Calculated properties

wurtzite BeO [P63mc]
functional: full matrix elements in PBEsol, on HSE06's bands
hole mobility from full matrix elements: 94 cm²/(V s)